Calculated properties

Within WC, Ba2MgMoO6 (space group Fm-3m) is found to have a cell volume V of 524.7 Å³ and a number of atoms in the cell of 40. Ge1 O4 Sn1 (space group I-4) was studied in HSE06, where its cell volume V equals 235.1 Å³ and its number of formula units Z equals 2. Within r²SCAN+rVV10, As4 Ba4 Se11 (space group Pnnm) is found to have a cell volume V (76 atoms) of 2190 Å³. Y8Te3 (space group R-3m) was studied in PBEsol, where its cell volume V (hexagonal axes) equals 1008 Å³ and its number of atoms in the cell equals 33. Within PBEsol, Cu1 Rh1 Ti4 (space group Cmmm) is found to have a cell volume V (Z = 2) of 178.4 Å³. Within PBEsol, FeSi-type RuSi (space group P213) is found to have a cell volume V (8 atoms) of 103.2 Å³. Within PBEsol, Bi1 Cl6 K3 (space group Fm-3m) is found to have a cell volume V of 1395 Å³ and a number of atoms in the cell of 40. Mn1 Pd1 Pt4 (space group C2/m) was studied in PBEsol (remark: not the ground state), where its cell volume V (Z = 2) equals 175.8 Å³. Mo1 O6 Si2 (space group C2/c) was studied in PBEsol, where its cell volume V (36 atoms) equals 408.0 Å³. Within HSE06, LiCd3Ta2Pd18 (space group I4mm) is found to have a cell volume V of 746.8 Å³, a number of atoms in the cell of 48 and a volume per atom of 15.56 Å³. Within PBEsol, Fe3 Ni2 (space group P4/mmm) is found to have a cell volume V (10 atoms) of 108.1 Å³ and a volume per atom of 10.81 Å³. B1 Ga1 N2 (space group Pna2_1) was studied in PBE, where its cell volume V equals 135.4 Å³ and its number of formula units Z equals 4. Within revPBE+D3, Cs2 F6 Hf1 (space group P-3m1) is found to have a cell volume V of 192.0 Å³ and a number of formula units Z of 1. Within r2SCAN, Cr2 O7 P2 (space group P2_1/c) is found to have a cell volume V (22 atoms) of 254.1 Å³ and a volume per atom of 11.55 Å³. YVO4 (space group I41/amd) was studied in mBEEF, where its cell volume V (24 atoms) equals 322.4 Å³. Ca2 F1 N2 (space group C2/c) was studied in r2SCAN, where its cell volume V (20 atoms) equals 295.4 Å³.